## Ca2AlGeO6 (space group P21/c)
G₀W₀@r2SCAN results
narrowing of the bands at the Fermi level by G0W0 from r2SCAN: 6 %
occupied bandwidth by G0W0 from r2SCAN: 7.67 eV
quasiparticle weight Z at the Fermi level by G0W0 from r2SCAN: 0.47